Simulation summary

| crystal | symmetry | functional | result |
|---|---|---|---|
| orthorhombic PdAuSn₈ | C222 | PET-OMat-S (machine-learned potential) | cell volume (Z = 2) 514.1 Å³; volume per atom 25.71 Å³ |
| tetragonal Ti₂RuO₆ | P4₂/mnm | r2SCAN+U | cell volume (Z = 2) 190.1 Å³ |
| orthorhombic GaInNAs | Pmn2₁ | PET-OMat-S (machine-learned potential) | cell volume 155.5 Å³; number of formula units Z 2 |
| orthorhombic PdSe₂ | - | r2SCAN+D3 | cell volume 262.3 Å³; number of atoms in the cell 12 |
| triclinic Hf₂MoO₇ | P1̄ | r2SCAN+rVV10 | unit cell volume (40 atoms) 487.2 Å³; volume per atom 12.18 Å³ |
| Ti5V3N2 | I4/mmm | PET-OMAD-S (machine-learned potential) | cell volume (Z = 2) 262.7 Å³; volume per atom 13.13 Å³ |
| monoclinic HgSn₂ZnS₄ | C2/m | PBEsol | unit cell volume (16 atoms) 342.1 Å³ |
| monoclinic CoRhZrTe₆ | P2₁/m | r2SCAN+rVV10 | volume of the unit cell (Z = 8) 1838 Å³ |
| spinel CdIn₂S₄ | - | r2SCANh | unit cell volume (Z = 8) 1291 Å³ |
| orthorhombic Pd₄Au₅ | Immm | PET-OMat-S (machine-learned potential) | unit cell volume 300.9 Å³; number of atoms in the cell 18; volume per atom 16.71 Å³ |
| orthorhombic Ag₂In₂Te₃Se | Fmm2 | MACE-MPA-0 (machine-learned potential) | volume of the unit cell (32 atoms) 1072 Å³ |
| orthorhombic HfSi₃C₄ | Amm2 | GFN1-xTB (tight binding) | unit cell volume (Z = 2) 199.3 Å³; volume per atom 12.46 Å³ |
| NaDySSe | R3m | r2SCAN | volume of the unit cell (hexagonal axes) 288.6 Å³; number of formula units Z 3 |
| monoclinic ScBr₃(ClO₂)₂ | C2 | r2SCAN | volume of the unit cell (Z = 2) 483.4 Å³; volume per atom 24.17 Å³ |
| trigonal Hf₂NbC₃ | P3̄m1 | SevenNet-l3i5 (machine-learned potential) | unit-cell volume 72.88 Å³; number of atoms in the cell 6 |
| ScPd4Au | Cmmm | r2SCAN | conventional cell volume (Z = 2) 191.3 Å³ |